DFT results

MgGa2Se2Te2 [C2] by DFT (LDA) => unit cell volume (Z = 2) 383.0 Å³
CsSr(CO₃)₂ [C2/c] by DFT (r2SCAN) => volume of the conventional unit cell (Z = 4) 670.8 Å³
Sr₂HfGeO₆ [I4/m] by r2SCANh => volume of the conventional unit cell (Z = 2) 244.2 Å³
intermetallic Ag₅Cu₂ [C2/m] by DFT (PBEsol) => cell volume V (Z = 2) 213.6 Å³
ZrPtGe2 [Pmn21] by DFT (PBE) => unit cell volume (8 atoms) 144.9 Å³, volume per atom 18.12 Å³
OsS₂ (osmium sulfide) [P4₂/mnm] by PW91 => volume of the conventional unit cell 106.7 Å³, number of formula units Z 2
Sr2IrBiO6 [P-1] by DFT (r2SCAN) (remark: not the ground state; doubtful) => unit cell volume 143.3 Å³, number of formula units Z 1
HfTiSi₃Se [Cmcm] by DFT (r2SCAN) => cell volume V 401.0 Å³, number of atoms in the cell 24, volume per atom 16.71 Å³
BaSrPtHg [F-43m] by DFT (r2SCAN) => cell volume 472.0 Å³, number of atoms in the cell 16
Ca₄Bi₆O₁₃ (calcium bismuth oxide) [Amm2] by DFT (r2SCAN) => volume of the conventional unit cell 749.8 Å³, number of formula units Z 2
RuNi3Si8 [Cmmm] by PET-OMat-S (machine-learned potential) => volume of the unit cell (Z = 2) 331.2 Å³, volume per atom 13.80 Å³
intermetallic LaIrPdSn₂ [P4/nmm] by DFT (r2SCAN) => volume of the unit cell (Z = 2) 221.9 Å³
BaSr₂Mg₂O₅ (barium strontium magnesium oxide) [C2/m] by hybrid DFT (HSE06) => unit cell volume 296.7 Å³, number of atoms in the cell 20, volume per atom 14.84 Å³
ilmenite-type CaSnO₃ by DFT (r2SCAN) => volume of the unit cell (hexagonal axes, 30 atoms) 401.1 Å³
SbAl3N2P2 [P3m1] by DFT (r2SCAN) => volume of the conventional unit cell 125.3 Å³, number of atoms in the cell 8
intermetallic Co₂LiSn [Fm-3m] by rMS-RPBEl => unit-cell volume (Z = 4) 204.3 Å³
CsLiSO₄ [Pnma] by BLYP => cell volume (28 atoms) 497.8 Å³
Cs₂HgPo [Fm-3m] by r2SCAN+rVV10 => unit cell volume (16 atoms) 725.3 Å³
Ca₂MoO₅ (calcium molybdenum oxide) [I4mm] by vdW-DF-C09 => unit-cell volume (16 atoms) 230.6 Å³, volume per atom 14.41 Å³
orthorhombic PtSi by DFT (PBE) => volume of the conventional unit cell (8 atoms) 123.4 Å³
Cu3LaAl2O6 [C2/m] by DFT (PBEsol) => volume of the unit cell (24 atoms) 289.6 Å³
intermetallic RuNi [R-3m] by DFT (PBEsol) => cell volume (hexagonal axes, 6 atoms) 72.15 Å³
Hf₂AlAsTe₂ [P-4m2] by DFT (PBE) => unit cell volume (6 atoms) 140.2 Å³, volume per atom 23.36 Å³
Pt by BLYP => unit-cell volume (4 atoms) 66.81 Å³
intermetallic Fe₂Co₃Ga [P-3m1] by DFT (PBEsol) => volume of the conventional unit cell (12 atoms) 133.7 Å³
KNbSe₃ (potassium niobium selenide) [R3m] by DFT (LDA) => conventional cell volume (hexagonal axes, Z = 3) 382.7 Å³, volume per atom 25.51 Å³
B2 PdCu by DFT (LDA) => unit cell volume 25.13 Å³, number of atoms in the cell 2, volume per atom 12.57 Å³
C₄H₅PO₄S [P-1] by rVV10 => unit-cell volume 355.4 Å³, number of formula units Z 2
intermetallic Sc₃Pd₂Zn [P4/mmm] by PET-MAD-S 1.6 (machine-learned potential) => cell volume (6 atoms) 108.4 Å³
Rb2CuP [Cmcm] by DFT (r2SCAN) => unit cell volume 467.9 Å³, number of atoms in the cell 16
In₆AlAs₂Bi₅ [Cm] by DFT (PBEsol) => conventional cell volume 943.8 Å³, number of formula units Z 2
luzonite-type In₃GaAs₄ [P-43m] by PET-OMAD-S+D3(BJ) (machine-learned potential) => cell volume V 207.8 Å³, number of atoms in the cell 8